First-principles data

SbAs in Pmna was studied in r²SCAN+rVV10, where its unit cell volume equals 219.0 Å³ and its number of atoms in the cell equals 8.

cubic Al4Pd3Fe in Im-3m was studied in r²SCAN, where its unit cell volume (Z = 2) equals 220.2 Å³.

tetragonal CdAg6Li in P4/mmm was studied in PBEsol (remark: doubtful), where its unit cell volume equals 133.2 Å³ and its number of atoms in the cell equals 8.

cubic Al2IrCo in Fm-3m was studied in r²SCAN, where its unit cell volume equals 201.8 Å³ and its number of atoms in the cell equals 16.

Within r²SCANh, L12 Pt3Co is found to have a unit cell volume (4 atoms) of 58.12 Å³.

Within HSE06, trigonal Mn2SrF6 in P-31m is found to have a unit cell volume (Z = 1) of 138.8 Å³.

Within LDA, hexagonal SnZnTi in P63/mmc (remark: doubtful) is found to have a unit cell volume (6 atoms) of 101.0 Å³.

rock-salt LiCl in Fm-3m was studied in WC, where its unit cell volume (8 atoms) equals 131.1 Å³ and its volume per atom equals 16.39 Å³.